First-principles data

Calculations on a neutral Zn vacancy in Mg3ZnO4 (space group C2/m) (32-atom cell) with HSE06 hybrid DFT yield a calculated maximum gap around the Fermi energy of 3.587 eV, a calculated energy gap between occupied and unoccupied states of 0.404 eV, a net spin magnetic moment per cell of 2 μ_B and a largest single-site spin moment (m_max) of 0.411 μ_B.